Simulation summary

crystal	space group	system	theory	remark	result
a-Hf$_{18.18}$Si$_{18.18}$N$_{18.18}$O$_{45.45}$	-	$\mathrm{As_{Si}}$, ⟨…⟩ over sites	HSE06	this method missed its lab check in oxides; a learned potential made the glass; only 3 of 6 sites gave a value	-1 → 0 charge transition level above the valence band top, atoms fixed in the relaxed structure of charge state -1 0.22 eV; vertical charge transition level below the CBM, charge -1 to 0 4.18 eV
MnVYLuC$_{3}$	Cm	(001) facet	r2SCAN	-	surface energy γ 1.7 J/m^2